* BaSiTe3 (space group P-1), conduction electrons: HSE06+SOC (S²σ/τ)_max at T = 300 K 14 ×10¹⁰ W/(m K² s), (S²σ/τ)_max at T = 600 K 29 ×10¹⁰ W/(m K² s), (S²σ/τ)_max at T = 900 K 40 ×10¹⁰ W/(m K² s)